Computed values

triclinic GeK$_2$Se$_3$ (space group P-1), (100) facet
functional: r²SCAN+rVV10
surface formation energy: 0.24 J m-2

orthorhombic B$_4$FeMn$_2$ (space group Immm), (150) facet
functional: r2SCAN
surface formation energy: 2.20 J m-2

triclinic Cl$_8$F$_4$H$_{12}$N$_3$RbSn$_4$ (space group P1), (001) facet
functional: r2SCAN
surface formation energy: 0.18 J m-2

pyrochlore gadolinium titanate, (110) facet
functional: r2SCAN
surface formation energy: 1.05 J m-2

tetragonal Br$_2$Cs (space group I4/mmm), (110) facet, 10.3 Å slab
functional: SevenNet-0+D3(BJ) (machine-learned potential)
surface formation energy: 0.12 J m-2

Ti3Au4C2 (space group R-3m), (0001) surface
functional: r2SCAN
surface formation energy: 0.81 J m-2

cubic BiIrSc (space group F-43m), (110) facet, 11.3 Å slab
functional: vdW-DF-cx
remark: doubtful: it includes the strain energy of another functional's geometry
surface formation energy: 1.30 J m-2

tetragonal Ca$_2$P$_3$Pd$_2$Pt$_2$ (space group I-4m2), (100) facet, 4.1 Å slab
functional: r2SCAN
remark: doubtful: it includes the strain energy of another functional's geometry
surface formation energy: 1.30 J m-2

orthorhombic distrontium silicide, (100) facet, terminated by Sr over Sr and 2 Si
functional: r2SCAN
surface formation energy: 0.63 J m-2

orthorhombic vanadium monoxide (VO) (space group Pmmn), (010) facet
functional: r2SCAN
surface formation energy: 1.41 J m-2

tetragonal CsO$_4$OsRb (space group I-4), (100) facet, 13.2 Å slab
functional: HSE06
surface formation energy: 0.16 J m-2

orthorhombic O$_{41}$Sb$_{24}$V$_2$ (space group P222), (111) facet
functional: r2SCAN
remark: perhaps lowered by a distortion
surface formation energy: 0.34 J m-2

cubic Mo$_7$Ti (space group Im-3m), (211) facet
functional: r2SCAN
surface formation energy: 3.10 J m-2

BaCo2Ga5 (space group Immm), (010) surface, 13.7 Å film
functional: PET-OMat-S (machine-learned potential)
surface formation energy: 0.80 J m-2

Mg4RhAu2Ag (space group R-3m), (11-20) surface, 11.3 Å film
functional: LDA
remark: doubtful: it includes the strain energy of another functional's geometry
surface formation energy: 1.38 J m-2

orthorhombic AlTa$_3$ (space group Cmcm), (001) facet, 4.7 Å slab
functional: r2SCAN
surface formation energy: 2.41 J m-2

orthorhombic AsS$_4$Th$_5$ (space group Immm), (011) facet
functional: r2SCAN
surface formation energy: 1.08 J m-2

hexagonal Cr$_3$SiTa$_2$ (space group P6$_3$/mmc), (10-10) facet, spin-unpolarized
functional: r2SCAN
surface formation energy: 3.28 J m-2

orthorhombic In$_{16}$S$_{16}$Se$_7$Sn (space group Cmm2), (110) facet
functional: r2SCAN
surface formation energy: 0.35 J m-2

rhombohedral ordered Hg$_{0.2}$Cd$_{0.8}$Te (space group R3m), (11-23) facet
functional: r2SCAN
surface formation energy: 0.29 J m-2

tetragonal HfO$_6$Ti$_2$ (space group I4$_1$/amd), (103) facet
functional: r²SCAN+rVV10
surface formation energy: 0.89 J m-2

triclinic Bi$_2$Br$_7$Cs (space group P-1), (001) facet, terminated by Br over Br and Bi
functional: r²SCAN+rVV10
surface formation energy: 0.27 J m-2

ScCo2Sb (space group Fm-3m), (221) surface
functional: r2SCAN
surface formation energy: 1.76 J m-2

Ba2GaSn6 (space group Fm-3m), (110) surface, 14.4 Å film
functional: PBEsol
surface formation energy: 0.44 J m-2

Pd2Ni (space group C2/m), (100) surface, 9.8 Å film
functional: HSE06
remark: doubtful: it includes the strain energy of another functional's geometry
surface formation energy: 1.69 J m-2

post-perovskite calcium tin oxide, (130) facet, terminated by CaO over 2 O
functional: r2SCAN
surface formation energy: 1.08 J m-2

monoclinic Bi$_2$O$_{10}$Se$_3$ (space group C2/c), (110) facet, terminated by O over a half-occupied layer of O and Se
functional: r2SCAN
surface formation energy: 0.31 J m-2

cubic RhSbTh (space group F-43m), (110) facet, terminated by RhSbTh over RhSbTh
functional: r²SCAN+rVV10
surface formation energy: 1.40 J m-2

rhombohedral AgMnSe$_2$ (space group R3m), (11-20) facet, 5.5 Å slab
functional: PET-OMat-S (machine-learned potential)
remark: not the ground state
surface formation energy: 0.25 J m-2

LiBiSnS4 (space group P4/nnc), (103) surface
functional: r²SCAN+rVV10
surface formation energy: 0.35 J m-2

Fe3Co4Ge2 (space group P-3m1), (11-20) surface
functional: r2SCAN
surface formation energy: 1.98 J m-2

orthorhombic calcium pyrotantalate (Ca$_2$Ta$_2$O$_7$) (space group Imma), (011) facet
functional: r2SCAN
surface formation energy: 1.42 J m-2